Computed values

formula, method, result
Pm-3m ScPt3(100)/R-3m Th3N4(0001) stack, r²SCAN+rVV10, shortest nearest-neighbor distance across the interface 2.06 Å; interfacial dipole shift 1.14 eV
Fm-3m Ir(111)/Cmc21 Zn2PN3(100) stack, r²SCAN+rVV10, shortest nearest-neighbor distance across the interface 2.20 Å; interfacial dipole shift 1.38 eV
Im-3m Nb(110)/P3121 Te(10-10) stack, r²SCAN+rVV10, shortest nearest-neighbor distance across the interface 2.67 Å; interfacial dipole shift -0.0298 eV
P63/mmc Ru(0001)/P42/mnm GeO2(100) stack, r²SCAN+rVV10, shortest nearest-neighbor distance across the interface 2.05 Å; interfacial dipole shift -1.08 eV
I41md NbAs(001)/I41/amd Mo2N(001) stack, r²SCAN+rVV10, shortest nearest-neighbor distance across the interface 2.24 Å
I-42d SiO2(100) on Ia-3 Lu2O3(110), r²SCAN+rVV10, shortest nearest-neighbor distance across the interface 1.62 Å
P6422 TaSi2(10-10)/C2/m HgCdO2(100) stack, r²SCAN+rVV10, shortest nearest-neighbor distance across the interface 1.64 Å; interfacial dipole shift -0.682 eV
Imma BaAg2(011)/P63mc BeO(10-10) stack, r²SCAN+rVV10, shortest nearest-neighbor distance across the interface 2.61 Å; interfacial dipole shift -0.60 eV
"Fm-3m Au(111) on Pnma GdScO3(001), fit 2", r²SCAN+rVV10, shortest nearest-neighbor distance across the interface 2.22 Å; interfacial dipole shift 1.14 eV
P63/mmc Zr(10-11)/I41/amd HfSiO4(100) stack, r²SCAN+rVV10, shortest nearest-neighbor distance across the interface 2.29 Å; interfacial dipole shift 0.07 eV
P4/mmm Sr2Nb5O9(001)/P-3m1 Pr2O2S(0001) stack, r²SCAN+rVV10, shortest nearest-neighbor distance across the interface 2.17 Å; interfacial dipole shift 0.05 eV
Fm-3m TaC(100)/R-3m Cs2O(0001) stack, r²SCAN+rVV10, shortest nearest-neighbor distance across the interface 3.50 Å; interfacial dipole shift 2.00 eV